First-principles data

With dielectric-dependent PBE0, we obtain for a-Al0.8Si0.2O1.6 on a GaN substrate (remark: a learned potential made the glass) a calculated energy gap of the insulator of 7.53 eV.
With dielectric-dependent PBE0, we obtain for a-Ga2Mg2O5 on a GaN substrate (remark: a learned potential made the glass) a calculated energy gap of the insulator of 5.154 eV.
With dielectric-dependent PBE0, we obtain for a-ZrO2 on a SiGe3 substrate (remark: a learned potential made the glass; this method failed its lab check) a calculated energy gap of the insulator of 5.448 eV.
With dielectric-dependent PBE0, we obtain for amorphous Hf2P2O9 on GaN (remark: a learned potential made the glass) a calculated energy gap of the insulator of 8.32 eV.
With dielectric-dependent PBE0, we obtain for a-Y0.9Si0.1O1.33N0.15 on a GaN substrate (remark: a learned potential made the glass) a calculated energy gap of the insulator of 4.714 eV.
With dielectric-dependent PBE0, we obtain for a-Ga0.9Lu0.1O1.09N0.27 on a GaN substrate (remark: a learned potential made the glass) a calculated energy gap of the insulator of 3.997 eV.
Calculations on a-AlNbO4 on a single-layer WS2 substrate with dielectric-dependent PBE0 (remark: a learned potential made the glass; this method failed its lab check) yield a calculated energy gap of the insulator of 5.868 eV.
Calculations on amorphous Sr0.8Al0.2O0.67N0.29 on 4H-SiC with dielectric-dependent PBE0 (remark: a learned potential made the glass) yield a calculated energy gap of the insulator of 2.840 eV.
Calculations on amorphous Ti0.9Al0.1O1.95 on Si with dielectric-dependent PBE0 (remark: a learned potential made the glass; this method failed its lab check) yield a calculated energy gap of the insulator of 4.754 eV.
With dielectric-dependent PBE0, we obtain for a-Al2O3 on a SiGe substrate (remark: a learned potential made the glass; this method failed its lab check) a calculated energy gap of the insulator of 7.250 eV.
Calculations on a-Al0.6Si0.4O0.68N0.68 on a 4H-SiC substrate with dielectric-dependent PBE0 (remark: a learned potential made the glass) yield a calculated energy gap of the insulator of 5.521 eV.
Calculations on amorphous Zr0.9Si0.1O1.22N0.52 on 4H-SiC with dielectric-dependent PBE0 (remark: a learned potential made the glass) yield a calculated energy gap of the insulator of 4.060 eV.
Calculations on a-Ti0.8La0.2O1.16N0.5 on a 4H-SiC substrate with dielectric-dependent PBE0 (remark: a learned potential made the glass) yield a calculated energy gap of the insulator of 3.378 eV.
With dielectric-dependent PBE0, we obtain for a-Al2Sn2O7 on a GaN substrate (remark: a learned potential made the glass) a calculated energy gap of the insulator of 4.34 eV.
With dielectric-dependent PBE0, we obtain for a-B0.7Sc0.3O1.5 on a 4H-SiC substrate (remark: a learned potential made the glass) a calculated energy gap of the insulator of 8.233 eV.
With dielectric-dependent PBE0, we obtain for a-Ta0.6Ti0.4O2.3 on a Si substrate (remark: a learned potential made the glass; this method failed its lab check) a calculated energy gap of the insulator of 5.302 eV.
Calculations on a-Sr0.8Hf0.2O1.2 on a 4H-SiC substrate with dielectric-dependent PBE0 (remark: a learned potential made the glass) yield a calculated energy gap of the insulator of 4.815 eV.
With dielectric-dependent PBE0, we obtain for amorphous Tb0.8Si0.2O1.6 on GaN (remark: a learned potential made the glass; 4f levels left out) a calculated energy gap of the insulator of 6.041 eV.